DFT results

At the HISS level, CaPdSi2Ge (space group I4mm) shows a volume of 18 Å³/atom.

According to DFT-r2SCAN, BaCaPbBi (space group Pmmm) has a volume of 35 Å³/atom.

At the DFT-r2SCAN level, Nb2Ge (space group I4/mmm) shows a volume of 17 Å³/atom.

At the DFT-r2SCAN level, Y4Pd2Zn (space group R-3m) shows a volume of 24 Å³/atom.